- Pt7Sr3B2 (space group R-3m): r2SCAN second-order elastic constant C11 243 GPa, second-order elastic constant C12 93.6 GPa, second-order elastic constant C13 84.4 GPa, second-order elastic constant C33 243 GPa, second-order elastic constant C44 47.8 GPa, second-order elastic constant C14 7.0 GPa
- Heusler GaCo2Fe, (001)-plane biaxial strain: +0.8%: PET-OMat-S (machine-learned potential) strain-induced change in total energy 0.978 meV/atom, average of the two in-plane principal stresses (tension taken as positive) 1.687 GPa
- TaSr2TlO6 (space group P21/c), v_O: the study of a defect in HSE06 (with r²SCAN's lattice and size correction) E_C − E_D (HSE06) 1.58 eV, depth of the deepest anion vacancy level from the nearest band edge (HSE06) 1.58 eV
- BaMn3P3O12 (space group Imma), (0 1 0) surface plane, top layer a half-occupied layer of O, then a half-occupied layer of BaPO2, a half-occupied layer of O and MnO2: r2SCAN surface energy per unit area 0.6 J m⁻²
- CuGaSe2 (space group P3m1), at 300 K: r2SCAN (remark: metallic, and in good metals electrons carry most of the heat; the lattice part leaves out scattering by electrons, so may be too high) lattice thermal conductivity 4.9 W/m-K, phonon thermal conductivity of the isotopically pure crystal 4.9 W/m-K, phonon thermal conductivity κ_ph in grains of size 100 nm 2.8 W/m-K, lattice component of thermal diffusivity 2.7 mm²/s, isochoric volumetric heat capacity 1.78 MJ/(m³ K), heat-capacity-weighted anharmonic linewidth (% of frequency) 3.5
- ordered RbMg0.5Cd0.5As (space group P-4m2): LDA wavenumber of the lowest-lying optical phonon at the Brillouin zone centre (negative if imaginary) 66.16 cm-1
- Sc2GeSe4 (space group Fd-3m), As_Ge: r²SCAN+rVV10 with HSE06 band edges (remark: further charges may be stable) ε(1+/1−) − E_v 0.29 eV, E_c − ε(1+/1−) 0.96 eV
- ordered InTe0.5Se0.5 (space group R-3m), neutral v_In, periodic cell with 28 atoms: r2SCAN average outward displacement of the defect's nearest neighbors 0.047 Å, largest displacement magnitude among host-lattice atoms 0.141 Å
- MoScN2 (space group P63/mmc), (10-10) surface plane: r2SCAN surface energy per unit area 1.2 J m⁻²
- SrSbF5 (space group Pbcm): a fit to the RPA's screening (on r²SCAN's bands) screening wavenumber 1.39 Å⁻¹
- Ta2InLuO8 (space group Cm): HSE06 computed E_g 5.6 eV
- Ga2Ba4O7 (space group P21/c): HSE06 computed E_g^dir 5.08 eV, computed E_g^SOC 5.04 eV
- NiTcTi2 (space group Fm-3m): r2SCAN density 7.44 g/cm^3, energy above the convex hull of competing phases 17 meV/atom, atomization energy per atom 5.57 eV/atom, DOS at the Fermi level 0.76 per eV per atom
- La7Tl (space group Fm-3m): PBEsol average volume per atom 32 Å³ per atom
- La2AsSe (space group Pmmn): r2SCAN wavenumber of the lowest-lying optical phonon at the Brillouin zone centre (negative if imaginary) 70.36 cm-1
- TaTlRb2O4 (space group I-4): r2SCAN m_e* 0.96 m₀
- Sc6Ge (space group C2/m): r2SCAN net spin moment 0.0 μB per atom
- Sn2Ga5 (space group C2/m): r2SCAN real part ε_1 of the complex permittivity for 633 nm light -28, imaginary dielectric function ε_2(633 nm) 35
- CuTeSe3 (space group P-1): r²SCAN+rVV10 partial DOS of Cu 3d states at E_F per eV and Cu atom 0.37, partial DOS of Te 5s states at E_F per eV and Te atom 0.009, partial DOS of Te 5p states at E_F per eV and Te atom 0.21, partial DOS of Se 4p states at E_F per eV and Se atom 0.37
- Fe3Rh2Ir3 (space group Pmmm): r2SCAN (remark: metallic, and in good metals electrons carry most of the heat) K/G 1.99, compressional wave velocity 5.39 km s⁻¹, v_t 2.96 km s⁻¹, average speed of sound 3.30 km s⁻¹, T_Debye 413 K, minimum lattice thermal conductivity 1.1 W/m-K
- Al6Ga12W (space group R-3): r2SCAN DOS at the Fermi level 0.33 per eV per atom
- rhombohedral perovskite NiLaO3: r²SCAN+U La 5d electron count per atom (filled states) 1.1, mean energy of the filled lanthanum 5d states measured from the Fermi level -3.20 eV, La 4f electron count per atom (filled states) 0.2, mean energy of the filled lanthanum 4f states measured from the Fermi level -2.34 eV, Ni 3d electron count per atom (filled states) 8.0, mean energy of the filled nickel 3d states measured from the Fermi level -3.81 eV
- Ca2LaAgF8 (space group I4/mmm): r2SCAN electronic part of the relative permittivity (ε_el) 2.41, ionic dielectric constant 5.89, optical index n 1.55, n_max − n_min 0.002, sub-gap reflectivity R 0.047, electronic polarizability 13.4 Å³ per formula unit
- ordered Na0.5Li1.5Si3 (space group Pnma), mobile holes (h⁺): r²SCAN with spin–orbit coupling (remark: The undoped crystal's own electrons and holes change the coefficient by 10 μV/K or more up to 10¹⁸ per cm³ at 300 K, up to 10¹⁹ at 600 K and up to 10²⁰ at 900 K, and the second set's often at heavier doping and lower temperature too. Those values hang on the gap, and on giving electrons and holes the same relaxation time. r2SCAN usually makes a gap too narrow. HSE06 gives these bands a gap of 0.47 eV) thermoelectric power at 600 K and a carrier density of 1e+18 cm⁻³ 46 μV/K, thermoelectric power at 600 K and a carrier density of 1e+19 cm⁻³ 186 μV/K, thermoelectric power at 600 K and a carrier density of 1e+20 cm⁻³ 138 μV/K, thermoelectric power at 600 K and a carrier density of 1e+21 cm⁻³ 36 μV/K